r²SCAN shifted to the HSE06 gap run on rubidium aluminum tungstate (P-3m1) finished: direct optical absorption onset E_onset at 1 μm⁻¹ = 6.37 eV, calculated E_onset − E_g = 0.06 eV, direct optical absorption onset E_onset at 10 μm⁻¹ = 6.52 eV, direct absorption coefficient at 589 nm = 0.00 per μm, theoretical maximum power conversion efficiency of a 0.5 μm thick solar cell from direct absorption = 0.0 %